DFT results

MnO2 (R-3m) | r²SCAN+U+rVV10 | mean-field transition temperature T_MF: 147 K | Weiss temperature θ_W: 146 K; vs experiment: MnO2 (phase not stated): Curie-Weiss temperature -480 K
Sr2FeSnO6 (No. 225) | r2SCAN | mean-field transition temperature T_MF: 466 K | Weiss temperature θ_W: 466 K | magnon band width: 90 meV
Ti3MnRu2 (No. 123) | r2SCAN | mean-field transition temperature T_MF: 1590 K | Weiss temperature θ_W: 1510 K